DFT-r2SCAN gives SmNiGa4 (space group Cmcm, orthorhombic) a volume of 17.2 Å³ per atom. r2SCAN+rVV10 predicts that RbGaCl3 (space group P21/c, monoclinic) has an energy above hull of 12 meV/atom, a cohesive energy of 3.32 eV/atom and a density of 2.82 g/cm³. DFT-r2SCAN gives Zr2Sb (space group I4/mmm) an electrons per atom (filled shells, Zr 4d) of 3.2, a band centre from the Fermi level (filled shells, Zr 4d) of -1.82 eV, an electrons per atom (filled shells, Sb 5s) of 1.4, a band centre from the Fermi level (filled shells, Sb 5s) of -10.38 eV, an electrons per atom (filled shells, Sb 5p) of 3.6 and a band centre from the Fermi level (filled shells, Sb 5p) of -3.76 eV. r2SCAN+rVV10 gives As2TeS2(201) surface (space group C2/m, monoclinic) a surface energy of 0.20 J/m². r2SCAN+U and HSE06 predicts that Ba6Mn5O16 (space group Cmce, orthorhombic) has an electronic permittivity of 4.63, an ionic permittivity of 14.1, a refractive index of 2.15, a birefringence of 0.177, a reflectance below the gap of 0.134 and an electronic polarisability of 49.4 Å³ per formula unit. DFT-PBEsol predicts that Na3TaS4 (space group I-42m, tetragonal) has a formation energy of -1.08 eV per atom. DFT-r2SCAN predicts that Mg3TiNi4(110) surface (space group P4/mmm, tetragonal) (8.4 Å thick) has a work function of 4.00 eV. DFT-r2SCAN predicts that the (001) surface of ScPt2Si (space group Cmcm) (ending in half a plane of ScSi over Pt) has a work function of 3.57 eV. DFT-r2SCAN gives Ca2Au4InSi3 (space group P-4m2, tetragonal) (remark: metallic, and in good metals electrons carry most of the heat) a bulk over shear modulus of 3.24, a longitudinal sound speed of 3.88 km/s, a transverse sound speed of 1.81 km/s, a mean sound speed of 2.04 km/s, a Debye temperature of 224 K and a minimum lattice thermal conductivity of 0.57 W/(m K). DFT-r2SCAN gives CsH2AsO4 (space group Fdd2) a mean on site force constant (Cs) of 32 N/m, a mean on site force constant (H) of 174 N/m, a mean on site force constant (As) of 813 N/m and a mean on site force constant (O) of 312 N/m. DFT-r2SCAN gives LiPdH3(210) surface (space group Pm-3m, cubic) a work function of 4.12 eV. r2SCAN+rVV10 predicts that ZnGeSe2 (space group P3m1, trigonal) (absolute temperature 300 K) has a lattice thermal conductivity of 3.6 W/(m K), an isotopically pure lattice thermal conductivity of 3.7 W/(m K), a lattice thermal conductivity in 100 nm grains of 2.4 W/(m K), a lattice thermal diffusivity of 2.1 mm²/s, an isochoric heat capacity of 1.72 MJ/(m³ K) and a heat capacity weighted anharmonic linewidth percent of frequency of 2.1.